DFT results

According to r²SCAN, the (100) Mg16NS15 surface (Fmm2, No. 42) has a specific surface energy of 0.67 J/m^2.
According to r²SCAN, the Pd-Cu-Au compound Pd6CuAu (P4/mmm, No. 123) has a single-crystal elastic constant C11 of 210 GPa, a single-crystal elastic constant C12 of 160 GPa, a single-crystal elastic constant C13 of 157 GPa, a single-crystal elastic constant C33 of 210 GPa, a single-crystal elastic constant C44 of 73.8 GPa and a single-crystal elastic constant C66 of 79.7 GPa.
According to r²SCAN, YRuZn2 (Pnma) has a real part ε1 of the complex permittivity for 633 nm light of -1.5 and an imaginary part of the dielectric constant at a wavelength of 633 nm of 19.
At the HSE06 level, amorphous Si16Te57.1Se26.9 (remark: a learned potential made the glass) shows a calculated bandgap without tail states of 1.633 eV.
At the HSE06 (on a learned potential's structures, which DFT didn't relax again where its forces were small, with any size correction from that potential's own relaxations, and in HSE06's lattice) level, LaFeTeO6 (P-31c) (ion: Li, by: interstitial, directions: 1) shows an Em (Li_i, lowest-barrier path, HSE06) of 0.591 eV.
According to r²SCAN+rVV10 shifted to the HSE06 gap, C6H8Cl2N2O2Zn (Pc, No. 7) has an absorption threshold for vertical transitions at α = 1 μm⁻¹ of 5.84 eV, a calculated optical absorption onset relative to Eg of 0.01 eV, an absorption threshold for vertical transitions at α = 10 μm⁻¹ of 5.87 eV, a direct-transition absorption coefficient α(589 nm) of 0.00 per μm and an ideal solar cell efficiency for a 0.5 μm thick absorber with direct absorption only of 0.0 %.
At the PET-OMAD-S (machine-learned potential) level, the Nb-Pt-Ga compound NbPtGa (F-43m, No. 216) shows a polycrystalline longitudinal sound velocity of 4.793 km/s, a transverse elastic wave velocity in the polycrystal of 2.442 km/s and a Debye temperature from elastic wave velocities of 310.7 K.
At the r²SCAN level, TaPtCu (Imm2) shows a lightness (L*) of 75, a redness (a*) of 3, a CIELAB b* of 0.00 and a C* (CIELAB color) of 3.